DFT results

crystal; space group; system; measured; method; electronic specific-heat coefficient γ [mJ/(mol K²)]
tetragonal intermetallic IrCo2Ga3; P4/mmm; -; -; PBEsol+DMFT; 13.998
tetragonal intermetallic TaPd; P4/nmm; -2% uniaxial strain along [100]; -; PBEsol+DMFT; 2.580
orthorhombic ordered Hf1.5Ti0.5Ru; Amm2; -; -; PBEsol+DMFT; 6.996
trigonal CV2; P-3m1; -; VC0.5 (alloy, orthorhombic, Pbcn): Sommerfeld coefficient = 2.27 mJ/(mol K²); PBEsol+DMFT; 3.132
Heusler HfPd2Al; Fm-3m; -; -; PBEsol+DMFT; 5.240
hexagonal intermetallic PtNi4In; P-6m2; -; -; PBEsol+DMFT; 36.666
tetragonal intermetallic Ti3Ag4; I4/mmm; -; -; PBEsol+DMFT; 21.336
ScRuCo2C; P4/mmm; -2% biaxial strain in the (001) plane; -; PBEsol+DMFT; 15.050
orthorhombic intermetallic WMoRhAg; Pmmm; -; -; PBEsol+DMFT; 10.800
monoclinic intermetallic Fe2Co2Al7; C2/m; -; -; PBEsol+DMFT; 39.41
tetragonal intermetallic Hf2PdIn; P4/mmm; on the lattice of Hf2CuIn; -; PBEsol+DMFT; 7.404
hexagonal vanadium diboride (VB2); -; -; Sommerfeld coefficient = 4.83 mJ/(mol K²); PBEsol+DMFT; 3.552
monoclinic MnReB8 (manganese rhenium boride); P2/m; -; -; PBEsol+DMFT; 12.22
TbNi4Au; F-43m; -; -; PBEsol+DMFT; 26.400
trigonal intermetallic Fe3Al2Sn; P-3m1; -; -; PBEsol+DMFT; 31.146
Co2Si; Fm-3m; -1% biaxial strain in the (001) plane; -; PBEsol+DMFT; 16.155